Calculated properties

r²SCAN predicts that ErTl [Pm3̄m] (remark: 4f moments left out) has a total spin moment of 0.00 μB per formula unit.
r²SCAN predicts that Cu₂RhTiO₆ [R3̄m] has a total magnetic moment of 0.00 μB/formula unit.
r²SCAN gives Cs3Au3Bi2 [Cmce] a net magnetic moment of 0.00 μB per formula unit.
revPBE+D3 gives Heusler-type Mn₃Si (remark: in its own antiferromagnetic order) a total spin moment of 0.00 μB/formula unit.
r²SCAN predicts that HfIr2Sn2Sb [R3m] has a net magnetic moment per f.u. of 0.00 μ_B.
GGA-PBE gives NaBiF₄ [R3̄m] a total magnetic moment per formula unit of 0.00 μB.
r²SCAN gives LaY₂Ge [Cmcm] a net moment per formula unit of 2.29 μB.
r2SCAN+rVV10 gives CaGeOSe₂ [P2₁2₁2₁] a total spin moment of 0.00 μB/formula unit.
r²SCAN predicts that VMo₂N₄ [Pm] has a magnetic moment of 0.00 μB/formula unit.
r2SCAN+rVV10 predicts that TlGa₂VSe₆ [P1] has a total spin moment of 0.00 μB per formula unit.
HSE06 predicts that Ag2CuTaS4 [P-42m] has a total spin moment of 0.00 μB per formula unit.
r²SCAN predicts that RbB₄CN₃ [Pccn] has a net magnetic moment of 0.00 μB per formula unit.